First-principles data

r²SCAN predicts that GaBa₃Ge₃ [#44] has an energy above hull (E_hull) of 12 meV per atom, a cohesive energy per atom of 3.62 eV per atom, a density of states at the Fermi level of 0.38 per eV per atom, a Sommerfeld constant without mass enhancement of 6.30 mJ/(mol K²) and a ρ of 5.39 g cm⁻³.
r²SCAN predicts that Sc8Ru2Al [Imm2] has an energy above hull (E_hull) of 44 meV per atom, a cohesive energy per atom of 4.74 eV per atom, a density of states at the Fermi level of 0.71 per eV per atom, a Sommerfeld constant without mass enhancement of 18.5 mJ/(mol K²) and a ρ of 4.26 g cm⁻³.
r²SCAN+rVV10 gives UNa₂Se₃ [#12] an energy above hull (E_hull) of 0.0 meV per atom, a cohesive energy per atom of 4.26 eV per atom, a density of states at the Fermi level of 0.17 per eV per atom, a Sommerfeld constant without mass enhancement of 2.46 mJ/(mol K²), a ρ of 5.61 g cm⁻³ and a ΔH_f (incl. SOC) of -1.536 eV per atom.
r²SCAN+rVV10 gives NiBaAs [#62] an energy above hull (E_hull) of 60 meV per atom, a cohesive energy per atom of 4.24 eV per atom, a density of states at the Fermi level of 0.80 per eV per atom, a Sommerfeld constant without mass enhancement of 5.64 mJ/(mol K²) and a ρ of 6.01 g cm⁻³.
r²SCAN gives VFeNi6 [P4/mmm] an energy above hull (E_hull) of 29 meV per atom, a cohesive energy per atom of 4.80 eV per atom, a density of states at the Fermi level of 0.37 per eV per atom, a Sommerfeld constant without mass enhancement of 7.04 mJ/(mol K²) and a ρ of 8.78 g cm⁻³.
r²SCAN predicts that Y3CuSn2 [Pnma] has an energy above hull (E_hull) of 27 meV per atom, a cohesive energy per atom of 4.53 eV per atom, a density of states at the Fermi level of 0.58 per eV per atom, a Sommerfeld constant without mass enhancement of 8.16 mJ/(mol K²), a ρ of 6.05 g cm⁻³ and a ΔH_f (incl. SOC) of -0.732 eV per atom.
r²SCAN gives Hf₇B₆C₃ [#65] an energy above hull (E_hull) of 41 meV per atom, a cohesive energy per atom of 7.53 eV per atom, a density of states at the Fermi level of 0.19 per eV per atom, a Sommerfeld constant without mass enhancement of 7.2 mJ/(mol K²), a ρ of 11.98 g cm⁻³ and a ΔH_f (incl. SOC) of -0.994 eV per atom.
r²SCAN gives K2CrRh2S6 [C2/m] an energy above hull (E_hull) of 35 meV per atom, a cohesive energy per atom of 4.00 eV per atom, a density of states at the Fermi level of 0.50 per eV per atom, a Sommerfeld constant without mass enhancement of 13.1 mJ/(mol K²) and a ρ of 3.70 g cm⁻³.